Computed values

According to HSE, LuMgCuAs2 [P3m1] (remark: without LO-TO splitting) has a highest phonon wavenumber at q = 0 (without LO–TO splitting) of 314 cm-1.

According to GGA-PBE, CoAl(BO3)2 [R-3] has an enthalpy of formation of -2.13 eV atom⁻¹.

According to EAM (force field), NiMo [Pm-3m] (remark: doubtful: the cell is unstable against strain in DFT) has a Voigt–Reuss–Hill shear modulus of 83.98 GPa, an E_VRH of 218.9 GPa, a second-order elastic constant C11 of 268.4 GPa, a second-order elastic constant C12 of 144.2 GPa, a second-order elastic constant C44 of 102.8 GPa and a polycrystalline Poisson's ratio ν (Hill average) of 0.303.

At the GGA-PBE level, Ce4Rh3 [I-43d] shows a theoretical band gap of 0.00 eV.

According to PBEsol on HSE06 bands with spin–orbit coupling, InBPSb [P3m1] has an electron mobility (directional average, 300 K) of 388.3 cm² V⁻¹ s⁻¹, an electron mobility in the ab plane at 300 K of 339.8 cm² V⁻¹ s⁻¹, a mobility of electrons parallel to the c axis at T = 300 K of 485.3 cm² V⁻¹ s⁻¹, a 300 K hole mobility μ_p, avg. over crystal directions of 707.0 cm² V⁻¹ s⁻¹, a hole mobility within the (001) plane at 300 K of 871.6 cm² V⁻¹ s⁻¹ and a hole drift mobility μ_p (∥ c, T = 300 K) of 377.7 cm² V⁻¹ s⁻¹.

According to r2SCAN, averaged at 300 K, SnGeI4 [Pmm2] has a ⟨m_h*⟩ of 0.54 mₑ.

At the a learned potential, Reuss's bound at 300 K, on a structure that the potential relaxed and DFT didn't level, LaNiAsN [P4/nmm] shows a K_R (300 K, MLIP) of 136.8 GPa.

According to HSE, Cs4WO5 [C2] has a theoretical lowest direct bandgap of 4.53 eV.

According to r2SCAN+rVV10, Ca5B3C3N3 [R3m] has a net magnetization of 0.14 μB/atom.

At the r2SCAN+U level, NiVO4 [Cmcm] shows an energy advantage of parallel spin alignment over the best alternative arrangement of 12 meV per magnetic atom.

At the r2SCAN+rVV10 level, Zn4TeS3 [P-43m] shows a net magnetization of 0.00 μB/atom.

According to r²SCAN, PbGe3Se4 [Pm] has an average electron effective mass of 0.25 mₑ.

According to r²SCAN, La2NiSnO6 [P21/c] has a largest atomic magnetic moment of 1.65 μB, a spontaneous magnetization of 0.00 T and an energy advantage of parallel spin alignment over the best alternative arrangement of -8 meV per magnetic atom.

According to r2SCAN+D3(BJ), a free-standing 2D crystal of GaAlTe2 [P3m1] (1-layer-thick film) has an energy of cleavage of 0.24 J m-2.

According to MACE-MPA-0 (machine-learned potential), I_{S} in Zn2SeS [P-4m2] (1/8 substitution) has a substitutional energy of 0.89 eV.

At the r2SCAN+U+rVV10 level, Tl3CrBr4Cl [C2/c] shows a mass per unit volume of 6.29 g/cm3 and an E_compound − E_competing phases of 39 meV per atom.

According to r2SCAN+rVV10, Ti5Se3S7 [Cm] has a mass per unit volume of 3.84 g/cm3, an E_compound − E_competing phases of 2 meV per atom and an atomization energy per atom of 5.07 eV atom⁻¹.

At the r²SCAN level, Zr4NiSi [P4/mcc] shows an rms Fermi velocity of 2.65 10⁵ m/s.

According to r²SCAN, NpWB4 [Pbam] has a volume per atom of 10.8 A^3/atom.

According to r²SCAN, CuPdS2 [Pmna] has a net magnetization of 0.00 μB/atom.

At the r2SCAN+rVV10 level, Cs2Hg3Po4 [C222] shows a theoretical band gap of 0.00 eV.

At the LDA level, Cs2GeH6 [Fm-3m] shows a minimum optical phonon frequency ω_min at the Γ point (imaginary modes negative) of 74.27 cm-1.

According to r²SCAN, Li6PCl3 [C2/m] has a mass per unit volume of 1.55 g/cm3 and an atomization energy per atom of 3.18 eV atom⁻¹.

According to r²SCAN, KRuF6 [R-3m] has a mass per unit volume of 3.54 g/cm3, an E_compound − E_competing phases of -162 meV per atom and an atomization energy per atom of 3.93 eV atom⁻¹.